Calculated properties

DFT (r2SCAN) run on thortveitite-type cadmium pyroarsenate (remark: has imaginary modes) finished: most imaginary phonon frequency = -66 cm-1, highest phonon frequency = 990 cm-1, highest longitudinal phonon frequency at gamma = 990 cm-1
DFT (r2SCAN) run on CaMg2(SO4)3 (P6_3/m, No. 176) (remark: has imaginary modes) finished: most imaginary phonon frequency = -69 cm-1, highest phonon frequency = 1295 cm-1, highest longitudinal phonon frequency at gamma = 1295 cm-1
r2SCAN+rVV10 run on Sr2ZrSe4 (Pbam, No. 55) (remark: has imaginary modes) finished: most imaginary phonon frequency = -26 cm-1, highest phonon frequency = 264 cm-1, highest longitudinal phonon frequency at gamma = 264 cm-1
DFT (r2SCAN) run on Sr2BiRuO6 (C2/m, No. 12) (remark: has imaginary modes) finished: most imaginary phonon frequency = -76 cm-1, highest phonon frequency = 703 cm-1
r2SCAN+rVV10 run on GeSb4S7 (P-3m1) (remark: has imaginary modes) finished: most imaginary phonon frequency = -90 cm-1, highest phonon frequency = 292 cm-1
r2SCAN+U run on InCrMo2O8 (P-3m1, No. 164) (remark: has imaginary modes) finished: most imaginary phonon frequency = -45 cm-1, highest phonon frequency = 991 cm-1
DFT (r2SCAN) run on BaSr4Ti5O15 (P4/mmm, No. 123) (remark: has imaginary modes) finished: most imaginary phonon frequency = -125 cm-1, highest phonon frequency = 831 cm-1, highest longitudinal phonon frequency at gamma = 779 cm-1
DFT (r2SCAN) run on AuSb(PO4)2 (C2/m, No. 12) (remark: has imaginary modes) finished: most imaginary phonon frequency = -87 cm-1, highest phonon frequency = 1291 cm-1, highest longitudinal phonon frequency at gamma = 1289 cm-1